Computed values

CaGeS2 [Pm] by SCAN+rVV10 → unit cell volume 88.73 Å³, number of formula units Z 1, volume per atom 22.18 Å³
OsAlCl6 [R-3m] by GGA-PBEsol (remark: not the ground state) → unit-cell volume (hexagonal axes, 24 atoms) 803.4 Å³
zinc telluride [F-43m] by PET-MAD-S 1.6 (machine-learned potential) → unit cell volume (Z = 4) 228.1 Å³, volume per atom 28.51 Å³
K2Ba5Mg4Mn8As12 [I4/mmm] by r²SCAN+rVV10 → conventional cell volume (62 atoms) 1487 Å³
O7SiTa2 [P-1] by r²SCAN+rVV10 → unit cell volume (Z = 4) 502.4 Å³
Ag2ZnPtS4 [P3m1] by r²SCAN+rVV10 → cell volume V (24 atoms) 468.5 Å³
lanthanum nickel dicarbide [Amm2] by HSEsol → volume of the unit cell (8 atoms) 107.6 Å³, volume per atom 13.45 Å³
GeNi2Si [P21/m] by GGA-PBE → unit cell volume 104.0 Å³, number of formula units Z 2
As2STe2 [R-3m] by r²SCAN+D4 → unit-cell volume (hexagonal axes) 386.7 Å³, number of formula units Z 3
lanthanum hexaboride [Pm-3m] by SevenNet-l3i5 (machine-learned potential) → volume of the conventional unit cell 71.76 Å³, number of formula units Z 1
C2H4P4 [Cc] by r²SCAN+D3(BJ) → volume of the conventional unit cell 655.9 Å³, number of atoms in the cell 40
GaAl2Sb2As [Imm2] by PET-MAD-S 1.6 (machine-learned potential) → cell volume V (12 atoms) 325.1 Å³, volume per atom 27.09 Å³